Formula; Symmetry; Case; Functional; Surface ionisation energy [eV]
GdBiO3(010) surface; #8; top layer Gd, then 2 O, from the bulk band edges; HSE; 4.87
MgMnSe2(001) surface; #115; top layer a half-occupied layer of Mn, then Se, from the bulk band edges; r²SCAN+rVV10; 5.78
Cd2Zn2Te3Se(11-1) surface; #5; top layer Te, then CdZn, from the bulk band edges; HSE; 5.72
potassium tetrafluoroberyllate (K2BeF4); #62; (100) slab, top layer K (out of KF), then F (out of KF), K, 3 F, Be, Be, 3 F, K, KF, KF and K, from the bulk band edges; HSE; 8.22